Formula & Space group & Theory & Magnetic moment per formula unit [μB] \\
\hline
orthorhombic MnCoAs & Pnma, #62 & PBE & 3.11 \\
cubic Ca$_8$Pd$_7$Ag & Pm$\bar{3}$m, #221 & PBEsol & 0.00 \\